Calculated properties

compound	space group	functional	bulk over shear modulus	longitudinal sound speed [km/s]	transverse sound speed [km/s]	mean sound speed [km/s]	Debye temperature [K]	minimum lattice thermal conductivity [W/(m K)]
Li<sub>2</sub>SeO<sub>3</sub>	P-1, no. 2	r2SCAN+rVV10	1.38	4.35	2.64	2.92	380	1.0